Simulation summary

AuRhSe2 [R-3m] by r²SCAN (remark: has imaginary modes) => frequency of the most unstable phonon mode -19 1/cm, largest phonon frequency in the Brillouin zone 286 1/cm, frequency of the uppermost LO branch as q → 0 286 1/cm
K3Bi2ScTe6 [C2/m] by r2SCAN+rVV10 => hole effective mass along [010] 0.49 m_0, hole mass along the a-axis 0.51 m_0, hole effective mass mh* normal to the (001) plane 14 m_0
Sc2SeS2 [Immm], n-type conduction by r2SCAN with spin–orbit coupling => thermoelectric power (TEP) at 900 K with doping of 1e+18 per cubic centimetre -718 μV/K, thermoelectric power (TEP) at 900 K with doping of 1e+19 per cubic centimetre -520 μV/K, thermoelectric power (TEP) at 900 K with doping of 1e+20 per cubic centimetre -330 μV/K, thermoelectric power (TEP) at 900 K with doping of 1e+21 per cubic centimetre -164 μV/K
In7P5As2 [I-4m2] by vdW-DF-cx => electron effective mass 0.03 m_0